Calculations on Sr2Ru2Ge2C in C2/m, #12 with r²SCAN yield an energy of formation of -0.53 eV/atom. With r²SCAN, we obtain for Ba3Pb(SO4)4 in Pm, #6 an elastic constant (C46) of 2.3 GPa.